Computed values

1. ordered In1.5Ga0.5O3 [Ia-3]: G₀W₀@r2SCAN calculated difference between the direct and fundamental G0W0 band gaps without excitonic effects 0.08 eV